* orthorhombic CsSmMnSe3 in Cmcm: r2SCAN+rVV10 hole mass (along b) 2.9 m_e, hole mass (along a) 4.1 m_e, hole mass (along c) 4.5 m_e
* monoclinic Sr2CoWO6 in C2/m: r2SCAN+U and HSE06 electronic permittivity 4.39, ionic permittivity 16.8, refractive index 2.09, birefringence 0.013, reflectance below the gap 0.125, electronic polarisability 15.8 Å³ per formula unit
* orthorhombic LaYIr2Zn in Pmmn, superlattice, 2/2 stacking: DFT-r2SCAN volume 21.0 Å³ per atom
* Rb2Lu2Ti3O10 in P21/c: DFT-r2SCAN shear modulus 51 GPa, Young's modulus 130 GPa
* monoclinic C4H8N10O4 in P2_1/c: r2SCAN+rVV10 nearest neighbours (H–N) 1.01 Å, nearest neighbours (C–O) 1.23 Å, nearest neighbours (N–N) 1.27 Å, nearest neighbours (C–N) 1.32 Å
* monoclinic RbCrCl3 in C2/c: r2SCAN+U+rVV10 elastic constant (C46) -0.6 GPa
* monoclinic KLiHgBr4 in P2_1/m: r2SCAN+rVV10 energy above hull 47 meV/atom, cohesive energy 2.58 eV/atom, density 4.58 g/cm³, formation energy with spin-orbit coupling -1.257 eV/atom
* orthorhombic MoPO4 in Cmcm, for T = 600 K: r2SCAN+U frequency below which heat is carried (50%) 76 cm-1, frequency below which heat is carried (90%) 184 cm-1
* α-Ta5Si3: r2SCAN+rVV10 calculated band gap 0.00 eV; vs experiment: band gap 0 eV (metallic, no gap)
* CaZrO3 in R3c: DFT-r2SCAN gap slope with pressure 14.7 meV/GPa, calculated gap slope with log volume -2.23 eV, calculated least direct gap slope with log volume -2.36 eV, hydrostatic bulk modulus 152 GPa; vs experiment: CaZrO3 (Pnma): bulk modulus 154 GPa
* tetragonal Au2AgGa in P4/mmm: DFT-r2SCAN field gradient Vzz (Ag) -2.63 ×10²¹ V/m², field gradient's asymmetry (Ag) 0.00, field gradient Vzz (Ga) 1.50 ×10²¹ V/m², field gradient's asymmetry (Ga) 0.00, quadrupole coupling size (Ga) 6.22 MHz, highest NQR line (Ga) 3.11 MHz
* rhombohedral K2SnGeCl6 in R3: r2SCAN+rVV10 calculated least direct gap with spin-orbit coupling 2.47 eV